Computed values

crystal & space group & system & theory & remark & result \\
\hline
Al3Ni2Co3Ti2 & P4mm & at 4 GPa & DFT (r2SCAN) & doubtful: the cells may be in different spin or electronic states, so their differences needn't come from the stated change & density of states within about 0.2 eV of the Fermi energy 0.606 states/eV per atom; spin polarization near the Fermi level 7.17 %; highest spin magnetic moment among all atomic sites 1.177 Bohr magnetons \\
AlZr3 & Pmmn & using the Zr3Sn cell parameters & TM & doubtful: the average over energy may be far from the value at the Fermi level itself, and can even change the other way & density of states within about 0.2 eV of the Fermi energy 0.956 states/eV per atom \\
BiLi3S4 & I4/mmm & - & MS2 & - & density of states within about 0.2 eV of the Fermi energy 0.633 states/eV per atom \\
RuNbK2O6 & Fm-3m & - & PBEsol+SOC & - & density of states within about 0.2 eV of the Fermi energy 0.507 states/eV per atom \\
Pt2Si3 & P63/mmc & - & HSE12s & - & density of states within about 0.2 eV of the Fermi energy 0.211 states/eV per atom \\
MoSnGe2 & Pmc21 & - & DFT (LDA) & - & density of states within about 0.2 eV of the Fermi energy 0.272 states/eV per atom \\
AuNb2C & R-3m & - & r2SCAN+D3(BJ)-ATM+SOC & - & density of states within about 0.2 eV of the Fermi energy 0.506 states/eV per atom; average band velocity magnitude at E_F 4.848 10⁵ m/s \\
WTa3 & P4/mmm & - & DFT (r2SCAN) & - & density of states within about 0.2 eV of the Fermi energy 1.023 states/eV per atom; average band velocity magnitude at E_F 5.913 10⁵ m/s; G_VRH 76.82 GPa; Young's modulus E in the Hill approximation 207.4 GPa; stiffness matrix element C11 324.1 GPa; stiffness matrix element C12 183.1 GPa \\
Zn3Au2Ni & P4/mmm & - & DFT (LDA) & - & density of states within about 0.2 eV of the Fermi energy 0.342 states/eV per atom \\
Pt3Fe3Cu2 & Cmmm & on the lattice of Ni3Fe3Cu2 & DFT (r2SCAN) & - & density of states within about 0.2 eV of the Fermi energy 0.504 states/eV per atom; spin polarization near the Fermi level -51.60 %; highest spin magnetic moment among all atomic sites 3.092 Bohr magnetons \\
Ta6NiPt & Pm-3 & - & DFT-PBEsol & - & density of states within about 0.2 eV of the Fermi energy 1.014 states/eV per atom \\
AlVCo & I4mm & using the CoFeAl cell parameters & BEEF-vdW & - & density of states within about 0.2 eV of the Fermi energy 0.975 states/eV per atom; average band velocity magnitude at E_F 2.449 10⁵ m/s \\
Pd4In & Imma & - & r2SCAN+rVV10 & - & density of states within about 0.2 eV of the Fermi energy 0.647 states/eV per atom \\
GaAgSc2 & P4/mmm & (110) slab, 9.3-Å-thick slab & DFT-PBEsol & - & density of states within about 0.2 eV of the Fermi energy 0.939 states/eV per atom \\
AgSnSb & P3m1 & - & DFT (LDA) & - & density of states within about 0.2 eV of the Fermi energy 0.473 states/eV per atom; average band velocity magnitude at E_F 9.949 10⁵ m/s \\
HfCu6Ga & P4/mmm & on the lattice of HfRh6Ga & HSE03 & - & density of states within about 0.2 eV of the Fermi energy 0.434 states/eV per atom \\
In4CuNi2 & I4/mmm & - & r2SCAN+rVV10 & doubtful & density of states within about 0.2 eV of the Fermi energy 0.363 states/eV per atom \\
AlZr2C & R-3m & - & DFT-PBEsol & - & density of states within about 0.2 eV of the Fermi energy 0.365 states/eV per atom; average band velocity magnitude at E_F 4.417 10⁵ m/s \\
Co7V3 & C2/m & - & DFT (LDA) & - & density of states within about 0.2 eV of the Fermi energy 0.996 states/eV per atom \\
V6SnPb & Pm-3 & - & HISS & doubtful: the cells may be in different spin or electronic states, so their differences needn't come from the stated change & density of states within about 0.2 eV of the Fermi energy 0.589 states/eV per atom \\
AlB2-type niobium diboride & - & (10-10) in-plane biaxial strain of +1.6% & rev-vdW-DF2 & - & density of states within about 0.2 eV of the Fermi energy 0.367 states/eV per atom; average band velocity magnitude at E_F 7.901 10⁵ m/s; strain energy per atom 8.962 meV per atom; average in-plane stress (tensile positive) 9.325 GPa \\
Sr2InBi5 & Cmmm & - & BLYP & - & density of states within about 0.2 eV of the Fermi energy 0.693 states/eV per atom; relative energy vs. the I4/mmm polymorph 9.55 meV per atom \\
GaNiHf & P-62m & (0001) in-plane biaxial strain of +3% & DFT (r2SCAN) & - & density of states within about 0.2 eV of the Fermi energy 0.415 states/eV per atom; strain energy per atom 19.83 meV per atom; average in-plane stress (tensile positive) 6.623 GPa \\
LiAg5 & Pmmm & using the Ag5Cu cell parameters & hybrid DFT (HSE06) & - & density of states within about 0.2 eV of the Fermi energy 0.221 states/eV per atom \\